chromium zirconium telluride (Cr2ZrTe4) (space group #11), temperature: 800 by self-consistent phonons (a learned potential corrected by r2SCAN+rVV10, on DFT's structure as the potential relaxed it when warm) -> onset temperature of phonon stability (SCPH, ML potential corrected to r²SCAN) 0.0 K, SCPH anharmonicity σ at T = 800 K excluding zero-point fluctuations (interatomic potential corrected to the r2SCAN level) 0.36
chalcopyrite CuGaS2 by self-consistent phonons (a learned potential corrected by r2SCAN, on DFT's structure as the potential relaxed it when warm) -> onset temperature of phonon stability (SCPH, ML potential corrected to r²SCAN) 0.0 K, SCPH anharmonicity σ at room temperature excluding zero-point fluctuations (interatomic potential corrected to the r2SCAN level) 0.24, static frequency of the softest cell-doubling mode at room temperature (SCPH, r2SCAN-corrected potential) 68 1/cm, static frequency of the lowest Γ-point optical phonon at room temperature from SCPH with an r2SCAN-corrected potential 79 1/cm, static frequency of the lowest zone-center optical phonon, if polar, at room temperature (SCPH, r2SCAN-corrected potential) 79 1/cm, lowest static phonon frequency in the supercell at room temperature (SCPH, r2SCAN-corrected potential) 47 1/cm